- MgZn5Se2Te4 [P3m1], +0.75% uniaxial strain along [1-100]: HSE06 calculated minimum vertical band gap 1.642 eV, strain energy 0.249 meV per atom, σ_uniaxial (tensile > 0) 0.448 GPa